DFT results

AgIn<sub>2</sub>Sn (P-3m1, no. 164) was studied in r²SCAN, where its NN Ag–Sn separation equals 2.85 Å and its NN Ag–In separation equals 2.92 Å.
CH<sub>4</sub>N<sub>2</sub>Se (Pmc2<sub>1</sub>, no. 26) was studied in G0W0+BSE, where its binding energy E<sub>b</sub> of the lowest-energy direct exciton equals 1.244 eV, its photon energy of the first optically allowed exciton resonance equals 4.904 eV and its refractive index n at 589 nm with electron-hole interaction equals 1.800.
Within r²SCAN+rVV10, KBCl4 (P21/m) is found to have a 11 component of the elastic stiffness tensor in Voigt notation of 27.4 GPa, a 12 component of the elastic stiffness tensor in Voigt notation of 5.3 GPa, a 13 component of the elastic stiffness tensor in Voigt notation of 13.6 GPa, a 22 component of the elastic stiffness tensor in Voigt notation of 18.9 GPa, a 23 component of the elastic stiffness tensor in Voigt notation of 4.3 GPa and a 33 component of the elastic stiffness tensor in Voigt notation of 25.7 GPa.
Na<sub>2</sub>BiMoF<sub>8</sub> (P2/m, no. 10) was studied in r²SCAN+U, where its total magnetic moment per atom equals 0.00 μ_B/atom.
MgB<sub>9</sub>N (R-3m, no. 166) was studied in r²SCAN, where its thermal expansion contribution to the band gap temperature coefficient at 300 K equals 0.02 meV/K, its thermal-expansion term of the zero-point band-gap renormalisation equals 13 meV and its thermal expansion (TE) correction to the static-lattice bandgap at 300 K equals 16 meV.
Rb<sub>2</sub>Cu(H<sub>2</sub>P<sub>2</sub>O<sub>7</sub>)<sub>2</sub>·2H<sub>2</sub>O (P-1, no. 2) was studied in r²SCAN+U, where its mean atomic volume equals 12.2 Å³/atom.
LiYF4 (I41/a) (at 600 K) was studied in r²SCAN, where its 50% quantile of the κ<sub>L</sub>-weighted phonon frequency distribution equals 59 cm-1 and its 90% quantile of the κ<sub>L</sub>-weighted phonon frequency distribution equals 200 cm-1.
Sr<sub>2</sub>CaAu (Pnma, no. 62) was studied in r²SCAN, where its Sr 4d PDOS at E<sub>F</sub> (states/eV/Sr atom) equals 0.86, its Ca 3d PDOS at E<sub>F</sub> (states/eV/Ca atom) equals 0.50 and its Au 5d PDOS at E<sub>F</sub> (states/eV/Au atom) equals 0.038.
Na<sub>5</sub>TaS<sub>4</sub>Cl<sub>2</sub> (Amm2, no. 38) was studied in HSE06, where its computed band gap E<sub>g</sub> equals 3.64 eV.
Within HSE06, Al2SSeTe (Cm, No. 8) (at the lattice parameters of Ga2SSeTe) is found to have a computed band gap E<sub>g</sub> of 2.19 eV.
the Fm-3m lead selenide (111)/P31c silicon nitride (10-10) interface was studied in r²SCAN+rVV10, where its work of separation (WoS) equals 1.60 J m⁻², its d<sub>min</sub> (film–substrate) equals 2.22 Å and its interface dipole equals -1.21 eV.
Within r²SCAN, Al<sub>2</sub>SnO<sub>4</sub> (Ama2, no. 40) is found to have an energy above the ground-state hull of 82 meV per atom, an atomisation energy per atom of 5.80 eV per atom, a mass per unit volume of 3.99 g cm⁻³ and an energy of formation including the spin-orbit interaction of -2.678 eV per atom.
Within HSE06, MnSbTe<sub>2</sub>I (C2/m, no. 12) is found to have a computed band gap E<sub>g</sub> of 1.61 eV.
CuCo<sub>2</sub>As<sub>2</sub>O<sub>8</sub> (P-1, no. 2) was studied in HSE06, where its total magnetic moment per atom equals 0.54 μ_B/atom.
Within HSE06, SrMgZn<sub>2</sub>Ge<sub>2</sub> (P-3m1, no. 164) (-2.4% (0001) biaxial strain) is found to have a frequency of the lowest Γ-point optical mode (negative values denote imaginary frequencies) of 57.84 cm-1.
Within optB88-vdW, TaPd<sub>5</sub> (Cmmm, no. 65) (+0.8% (010) biaxial strain) is found to have a computed band gap E<sub>g</sub> of 0.00 eV.
Within r²SCAN+rVV10, Cs<sub>2</sub>B<sub>12</sub>Br<sub>12</sub> (R-3, no. 148) is found to have an electron DOS effective mass of 0.77 m₀, an effective density of states in the conduction band at 300 K of 1.7e+19 cm^-3, an energy separation to the next conduction band of 0.37 eV, an effective mass (holes) of 20 m₀, a hole density-of-states effective mass of 6.3 m₀ and a valence band effective density of states N<sub>v</sub> at 300 K of 3.9e+20 cm^-3.
LaPt2GeSb (P4/nmm) was studied in HSE06 (remark: doubtful: it includes the strain energy of another functional's geometry), where its formation energy per atom equals -1.14 eV per atom.
Tl<sub>2</sub>TeCl<sub>6</sub> (Fm-3m, no. 225) was studied in r²SCAN+rVV10, where its mass per unit volume equals 4.97 g cm⁻³, its energy relative to competing phases equals -45 meV per atom and its atomisation energy per atom equals 2.71 eV per atom.
Sc<sub>5</sub>Co<sub>2</sub>Rh (I4/mcm, no. 140) was studied in r²SCAN, where its minimum Co–Co interatomic distance equals 2.16 Å, its NN Sc–Co separation equals 2.64 Å and its NN Sc–Rh separation equals 2.83 Å.
PdSn4 (Ccce) (+3% uniaxial strain along [100], other dimensions held) was studied in r²SCAN, where its avg. NN distance r<sub>NN</sub> equals 2.830 Å, its shortest Pd–neighbor distance in the first coordination shell equals 2.830 Å and its distance from palladium to the furthest atom in its first coordination sphere equals 2.835 Å.
Within r²SCAN+rVV10, RbMg<sub>2</sub>Cl<sub>5</sub> (Cmcm, no. 63) is found to have an electron DOS effective mass of 0.43 m₀, an effective density of states in the conduction band at 300 K of 7e+18 cm^-3, an energy separation to the next conduction band of 0.66 eV, an effective mass (holes) of 1.7 m₀, a hole density-of-states effective mass of 5.4 m₀ and a valence band effective density of states N<sub>v</sub> at 300 K of 3.1e+20 cm^-3.
Within r²SCAN, Zn<sub>2</sub>In<sub>2</sub>Ga (P4/mbm, no. 127) is found to have a ħω_p (intraband, unscreened) of 8.92 eV, an unscreened plasma energy (minimum over polarisation directions) of 8.55 eV, an energy of the lowest plasmon mode of 11.83 eV, a localised surface plasmon Q factor (−ε<sub>1</sub>/ε<sub>2</sub>) for 633 nm light of 2.7, a solar-weighted absorptance of an optically thick sample of 10 % and a visible light transmittance of a 10 nm film of 13 %.
Within r²SCAN+SOC, lanthanum incorporated on the cerium sublattice (La_Ce) in CeFe2P2 (cerium iron phosphide) (I4/mmm, No. 139) (1 out of 5) is found to have a N(E) within ~0.4 eV of E<sub>F</sub> of 1.042 states/eV per atom.